| Compound | Symmetry | System | Theory | Result |
|---|---|---|---|---|
| CoPdS₃ | No. 161 | - | r2SCAN | electronic density of states near the Fermi level (within about 0.2 eV) 0.605 states/eV per atom |
| hcp Pb | P63/mmc | - | r2SCAN+D3(BJ) | electronic density of states near the Fermi level (within about 0.2 eV) 0.529 states/eV per atom; mean carrier speed at the Fermi energy 12.14 10⁵ m/s |
| La₃SnC | No. 44 | constrained to the La₃SnO lattice | r2SCAN | electronic density of states near the Fermi level (within about 0.2 eV) 0.681 states/eV per atom |
| Ti₂CN | No. 194 | - | r2SCAN | electronic density of states near the Fermi level (within about 0.2 eV) 0.374 states/eV per atom |
| Au₇Rh | No. 225 | constrained to the Ir₇Rh lattice | WC | electronic density of states near the Fermi level (within about 0.2 eV) 0.446 states/eV per atom |
| TiTaFeNi | No. 216 | - | BLYP | electronic density of states near the Fermi level (within about 0.2 eV) 1.115 states/eV per atom; mean carrier speed at the Fermi energy 3.043 10⁵ m/s; spin polarization near EF 13.29 %; largest atomic spin magnetic moment 0.776 μ_B |
| Pd3Se | Cmcm | (100) surface, 11.5 Å film | r2SCAN+SOC | electronic density of states near the Fermi level (within about 0.2 eV) 0.550 states/eV per atom |
| Pb₄SbBiO | No. 107 | - | HSE06 | electronic density of states near the Fermi level (within about 0.2 eV) 0.153 states/eV per atom |
| LaAu₂GaSn | No. 129 | (100) surface, film 4.5 angstroms in thickness | MS1 | electronic density of states near the Fermi level (within about 0.2 eV) 0.643 states/eV per atom |
| Co₄Fe₃Ni | No. 115 | under 12 GPa | r2SCAN | electronic density of states near the Fermi level (within about 0.2 eV) 0.540 states/eV per atom; spin polarization near EF -46.96 %; largest atomic spin magnetic moment 2.925 μ_B; M_orb for the most magnetic atomic species 0.050 μ_B |
| C15 NbCr₂ | No. 227 | under 4.5 GPa | mBEEF | electronic density of states near the Fermi level (within about 0.2 eV) 1.068 states/eV per atom |
| HfPt₇ | No. 225 | - | MVS | electronic density of states near the Fermi level (within about 0.2 eV) 0.895 states/eV per atom |